DFT results

At the r²SCAN with HSE06 band edges level, an O vacancy in barylite-1O (BaBe2Si2O7) (4b site (0.13, 0.73, 0.86)) (remark: further charges may be stable) shows a zero-phonon transition energy for hole capture by the q = +1 defect of 3.97 eV, a reorganisation energy λ for hole capture by a centre of charge +1 of 3.22 eV, a mean phonon energy of the q → q + 1 hole-capture transition with q = +1 of 49 meV, a lower bound on the HR factor for hole capture at charge +1 of 65.5 and a classical barrier ΔEb for non-radiative hole capture in the +1 charge state of 0.04 eV.

At the r2SCAN meta-GGA level, Y4Ti4Si3Ge (I4mm) shows a lowest optical phonon frequency at Γ (imaginary shown as negative) of 114.2 1/cm.

At the DFT-LDA level, Sr2OTe (P4/nmm, no. 129) shows a mh* (harmonic average over directions) of 0.586 m_0.

According to r²SCAN+U, MnTi2O5 (C2/c, no. 15) (T = 600 K) has a lattice contribution to the thermal conductivity of 3.3 W/m-K, a κL (isotopically pure) of 3.3 W/m-K, a lattice thermal conductivity at a grain size of 100 nm of 2.9 W/m-K, a lattice thermal diffusivity of 0.94 mm²/s, an isochoric heat capacity per unit volume of 3.48 MJ/(m³ K) and a heat-capacity-weighted mean anharmonic linewidth relative to frequency (%) of 7.0.

According to r2SCAN meta-GGA, Ti2CuB2 (Cmmm, no. 65) (remark: metallic, and in good metals electrons carry most of the heat) has a κel at room temperature from the Wiedemann–Franz relation of 42 W/m-K, a K/G of 1.31, a longitudinal wave speed cL of 8.41 km s⁻¹, a transverse wave speed cT of 5.17 km s⁻¹, a Debye sound velocity vD of 5.70 km s⁻¹, a T_Debye of 769 K and a minimum lattice thermal conductivity of 2.1 W/m-K.

According to HSE06 hybrid DFT, Bi4SSeTe4 (R3m, no. 160) (+1% axial strain in the [11-20] direction) has a calculated energy band gap of 0.5 eV.

According to r²SCAN+rVV10, Zn3NiTe5 (Cmcm, no. 63) has an atomic volume of 28 Å³/atom.

At the r2SCAN meta-GGA level, Zr5Co4Ni (P4/mmm) shows a Zr 4d projected DOS at the Fermi level (states/eV per Zr atom) of 0.87, a Co 3d projected DOS at the Fermi level (states/eV per Co atom) of 0.26 and a Ni 3d projected DOS at the Fermi level (states/eV per Ni atom) of 0.76.

At the HSE06 hybrid DFT level, Al7As5Sb2 (R3m, no. 160) shows a lowest optical phonon frequency at Γ (imaginary shown as negative) of 37.63 1/cm.

According to DFT (PBEsol), MgZnO2 (P-4m2, no. 115) ((001)-plane biaxial strain: -3%) has a strain energy of 7.728 meV per atom and a ⟨σ∥⟩ (tension positive) of -3.406 GPa.

At the r2SCAN meta-GGA level, La3Rh8Au (R-3m, no. 166) shows an elastic modulus c11 of 236 GPa, an elastic modulus c12 of 133 GPa, an elastic modulus c13 of 98.7 GPa, an elastic modulus c33 of 223 GPa, an elastic modulus c44 of 38.2 GPa and an elastic modulus c14 of 14.0 GPa.

At the r2SCAN meta-GGA level, AgCd3Zr3F20 (P63/m, no. 176) shows a density ρ of 4.49 g cm⁻³.

According to r2SCAN meta-GGA, Nb3V4Sn2 (P-3m1) has a reflection dip wavelength λ_dip of 690 nm and a reflectance at the local minimum of the reflection spectrum of 52 %.

As measured, LiAlO2 (phase not stated) has a density of 2.554 g/cm³. At the PBE0 level, LiAlO2 (lithium aluminium oxide) (I-42d, no. 122) shows a calculated lowest direct bandgap of 7.90 eV, a density ρ of 2.72 g cm⁻³ and an energy above the convex hull of competing phases of 25 meV per atom.

At the r2SCAN meta-GGA level, KSr2BiF8 (I4/mmm) shows a r2SCAN Eg w/o SOC of 6.07 eV.

According to r2SCAN meta-GGA, ScMn6As4 (P-6m2) has a spontaneous magnetization of 0.053 T and a spin polarization at the Fermi level of 16 %.